* Rb2SrSnPbSe4 in Cm: PBEsol volume of the conventional unit cell (18 atoms) 592.3 Å³
* tetragonal Cr2RhTi5 in I4/mcm: PBE volume of the conventional unit cell (Z = 4) 495.0 Å³
* orthorhombic P3SSc4 in Cmmm: MACE-MPA-0 (machine-learned potential) volume of the conventional unit cell 295.5 Å³, number of formula units Z 2
* tetragonal BeMg4S5 in I-4m2: r²SCAN volume of the conventional unit cell (20 atoms) 417.4 Å³, volume per atom 20.87 Å³
* rhombohedral Ag6F12Te in R-3: r²SCAN volume of the conventional unit cell (hexagonal axes) 884.1 Å³, number of formula units Z 3
* PbPN3 in Amm2: MACE-MPA-0 (machine-learned potential) volume of the conventional unit cell 152.5 Å³, number of atoms in the cell 10
* tetragonal Ag2Ca3Mg in P4/mmm: PBEsol volume of the conventional unit cell (Z = 1) 157.1 Å³, volume per atom 26.18 Å³
* tetragonal Co2FO4P in I4_1/amd: r2SCAN+U volume of the conventional unit cell 364.5 Å³, number of atoms in the cell 32